Simulation summary

compound  symmetry  system  theory  remark  electron-phonon coupling strength λ  electron MFP at 300 K [nm]
Zr3CdC  #221  with the lattice vectors of Zr3InC  PBEsol  -  0.352  5.018
Ti2CGe MAX phase  -  +0.5% biaxial strain parallel to (10-10)  r2SCAN  -  0.370  7.226
Ti2MoSn  #63  -  r2SCAN  doubtful  0.151  8.621
CuAl3  #11  -  PBEsol  -  0.374  14.61
Mg4LaY  F-43m  -  r2SCAN  -  0.749  3.101
B2 ruthenium aluminide  #221  -0.5% biaxial strain parallel to (110)  r2SCAN  -  0.379  9.025